DFT results

Task: estimate the rSCAN result for Ga2AlSb3 (Imm2).
Answer: volume of the unit cell (12 atoms) 349.7 Å³

Q: What does SevenNet-l3i5 (machine-learned potential) give for Sn2Se3S (R-3m)?
A: The volume of the unit cell (hexagonal axes) is 991.3 Å³, the number of atoms in the cell is 36 and the volume per atom is 27.54 Å³.

Q: What does r2SCAN+rVV10 give for TiCu3P2 (C2/m)?
A: The volume of the unit cell (156 atoms) is 2140 Å³.

Q: What does DFT-r2SCAN give for Ga2Ge2Se (I4_1/amd)?
A: The volume of the unit cell (Z = 4) is 474.6 Å³.

Q: What does HSE06+D3 give for rock-salt rubidium bromide (Fm-3m)?
A: The volume of the unit cell is 312.8 Å³ and the number of atoms in the cell is 8.

Task: estimate the r2SCAN+SOC result for K2PtP2 (Cmcm).
Answer: volume of the unit cell (20 atoms) 528.6 Å³

Q: What does r2SCAN+rVV10 give for RbIrSe2 (P-3m1)?
A: The volume of the unit cell (Z = 1) is 96.08 Å³.

Task: estimate the r2SCAN+rVV10 result for ordered Cs0.375Rb0.125K0.5Br (R-3m).
Answer: volume of the unit cell (hexagonal axes, 48 atoms) 1915 Å³